monoclinic HfZrS₄ in C2/m, monoclinic by r2SCAN+D3(BJ) -> volume of the unit cell (24 atoms) 541.1 Å³
tetragonal manganese disilicide in P4/mmm, tetragonal by r2SCAN -> volume of the unit cell (3 atoms) 38.37 Å³, volume per atom 12.79 Å³
cubic BaTaO₃ in Pm3̄m, cubic by MACE-MPA-0 (machine-learned potential) -> volume of the unit cell (Z = 1) 70.66 Å³
orthorhombic MgTaN₂ in Cmcm, orthorhombic by r2SCAN -> volume of the unit cell (Z = 24) 979.2 Å³